DFT results

crystal & space group & system & theory & magnetic moment [μB/atom] \\
\hline
CsMnBr3 & Pm-3m & - & PBEsol+U & 0.00 \\
hexagonal CoEuOSe & P63mc, #186 & - & r2SCAN meta-GGA & 1.00 \\
MgZrCo4 & F-43m & - & HLE17 & 0.66 \\
rhombohedral Ru8MnTi3Zr12O4 & R-3m, #166 & - & r2SCAN meta-GGA & 0.00 \\
monoclinic AmNa2S3 & C2/m, #12 & - & r2SCAN meta-GGA & 0.83 \\
tetragonal potassium cobalt fluoride & P4/mmm, #123 & +1.5% uniaxial strain along [001], other dimensions held & HSE06 hybrid DFT & 0.00 \\
tetragonal Tl2EuSr & P4/mmm, #123 & - & r2SCAN meta-GGA & 0.00 \\
tetragonal Rh4ScLa2Sb3 & P-4m2, #115 & - & r2SCAN meta-GGA & 0.00 \\
monoclinic Nb2AgTe4 & C2/m, #12 & - & r2SCAN+rVV10 & 0.00 \\
trigonal cesium aluminum molybdate & P-3m1, #164 & - & r2SCAN+rVV10 & 0.00 \\
OsB & P-6m2 & - & r2SCAN meta-GGA & 0.00 \\
orthorhombic Mn4Sc2SiGeC2 & Amm2, #38 & +2.25% shear strain between [100] and [001] & DFT-LDA & 0.56 \\